## interface between La3Co and ZrO2
r2SCAN meta-GGA results
remark: a learned potential made the glass
work function Φ of the detached electrode: 2.70 eV

## interface between W3Os and ZrO2
r2SCAN meta-GGA results
remark: a learned potential made the glass
work function Φ of the detached electrode: 4.446 eV
rigid work of separation: 3.226 J m-2

## interface between Ru3Hf and HfO2
r2SCAN meta-GGA results
remark: a learned potential made the glass
work function Φ of the detached electrode: 4.02 eV
rigid work of separation: 2.82 J m-2

## interface between LuPt and ZrO2
r2SCAN meta-GGA results
remark: a learned potential made the glass
work function Φ of the detached electrode: 3.256 eV
rigid work of separation: 3.169 J m-2